First-principles data

1. InGa5N6 in Cm: PET-OMat-S (machine-learned potential) volume of the conventional unit cell 298.4 Å³, number of formula units Z 2